First-principles data

Q: What does r²SCAN give for ZrNiRuZn in Pmmm, no. 47?
A: The colour CIELAB (L*) is 82, the colour CIELAB (a*) is -2, the colour CIELAB (b*) is 8 and the colour CIELAB (C*) is 8.

Task: estimate the r²SCAN+rVV10 result for La2YSe3 in Fddd, no. 70.
Answer: plasma frequency 4.46 eV, rms Fermi velocity 5.82 ×10⁵ m/s, resistivity times mean free path 15.7 ×10⁻¹⁶ Ω m², lowest plasma frequency 4.43 eV, highest plasma frequency 4.50 eV and resistivity times mean free path along best axis 15.1 ×10⁻¹⁶ Ω m²

Q: What does r²SCAN give for YNi4Cd in F-43m, no. 216?
A: The states at the Fermi level per eV per atom of its element (Y 4d) is 0.16, the states at the Fermi level per eV per atom of its element (Ni 3d) is 0.59 and the states at the Fermi level per eV per atom of its element (Cd 4d) is 0.004.

Q: What does HSE06 give for Ga2Al3As3Sb2 in Imm2, no. 44 (+1.5% biaxial strain parallel to (001))?
A: The lattice constant a is 4.217 Å, the lattice constant b is 4.220 Å, the lattice constant c is 28.95 Å, the density is 4.440 g/cm³, the mean distance to the nearest neighbour is 2.545 Å and the shortest distance from As to its first shell of neighbours is 2.500 Å.

Q: What does r²SCAN + spin-orbit coupling give for n-type conduction in Cu2ZnSnS4 in P-42c, no. 112 (remark: The undoped crystal's own electrons and holes change the coefficient by 10 μV/K or more up to 10¹⁸ per cm³ at 600 K and up to 10¹⁹ at 900 K, and the second set's often at heavier doping and lower temperature too. Those values hang on the gap, and on giving electrons and holes the same relaxation time. r2SCAN usually makes a gap too narrow. HSE06 gives these bands a gap of 1.28 eV)?
A: The highest power factor over relaxation time (with a coefficient of at least 100 microvolt per K, 300 K) is 1.3 ×10¹⁰ W/(m K² s) and the highest power factor over relaxation time (with a coefficient of at least 100 microvolt per K, 600 K) is 4.2 ×10¹⁰ W/(m K² s).

Task: estimate the r²SCAN+rVV10 result for Sb(0001) on N-ended MoN(11−20) (δ-MoN structure).
Answer: work of separation 0.38 J/m², work of adhesion (at most twice the metal's surface energy) 0.38 J/m², contact angle 74 degrees and spacing 2.26 Å

Q: What does r²SCAN give for LaYPd5Ge2 in P4/mmm, no. 123?
A: The mean Bader basin volume (La) is 18.5 Å³, the mean Bader basin volume (Y) is 15.8 Å³, the mean Bader basin volume (Pd) is 19.3 Å³ and the mean Bader basin volume (Ge) is 17.5 Å³.

Task: estimate the r²SCAN+rVV10 shifted to the HSE06 gap result for Ca4As2Te in Fd-3m, no. 227.
Answer: direct absorption at 589 nm 0.00 per μm and efficiency of an ideal solar cell 0.5 μm thick by direct absorption 6.6 %

Task: estimate the optB88-vdW result for brownmillerite-type Ca2Fe2O5.
Answer: energy of formation -2.36 eV per atom
When it is measured, the formation enthalpy is -511.3 kcal/mol (298 K).

Q: What does r²SCAN+U give for BaCrAsO6 in P312, no. 149 (at a temperature of 300 K)?
A: The frequency below which heat is carried in 100 nm grains (50%) is 71 cm-1 and the frequency below which heat is carried in 100 nm grains (90%) is 227 cm-1.

Q: What does MS-B86bl give for MnFe2Si in Fm-3m (+3% biaxial strain in the (001) plane)?
A: The density of states within about 0.2 eV of the Fermi level is 0.473 states/eV per atom, the mean Fermi velocity is 1.896 10⁵ m/s, the spin polarisation near the Fermi level is 97.20 %, the largest spin moment on one atom is 2.543 μB and the mean in-plane stress, positive in tension is 7.786 GPa.

Task: estimate the PBEsol result for Ba2YAg5S6 in C2/m, no. 12 (+0.5% biaxial strain parallel to (010)).
Answer: volume 22.2 Å³ per atom

Q: What does r²SCAN+rVV10 give for Rb2PtCl4F2 in I4/mmm, no. 139?
A: The energy of formation is -1.80 eV per atom.

Q: What does r²SCAN give for AuSn in Pnma, no. 62?
A: The plasma frequency is 7.72 eV, the rms Fermi velocity is 11.0 ×10⁵ m/s, the resistivity times mean free path is 9.65 ×10⁻¹⁶ Ω m², the lowest plasma frequency is 7.63 eV, the highest plasma frequency is 7.87 eV and the resistivity times mean free path along best axis is 9.50 ×10⁻¹⁶ Ω m².

Task: estimate the r²SCAN with HSE06 band edges result for Ta vacancy in NaBa3TaO6 in R-3c (remark: further charges may be stable).
Answer: transition level above valence band (-1/-3) 1.96 eV, transition level below conduction band (-1/-3) 2.96 eV, transition level above valence band (-4/-5) 2.38 eV and transition level below conduction band (-4/-5) 2.54 eV

Q: What does r²SCAN give for a (210)-oriented HfMoSi surface in Pnma, no. 62?
A: The adsorption energy of F by r2SCAN is -1.801 eV.